Within PET-OMat-S (machine-learned potential), Ru$_5$Co in R32 is found to have a cell volume V (hexagonal axes, 18 atoms) of 238.4 Å³ and a volume per atom of 13.24 Å³.